[GGA-PBEsol] Ba1 H3 Pd1 (space group No. 140): magnetic moment = 0.00 μB per formula unit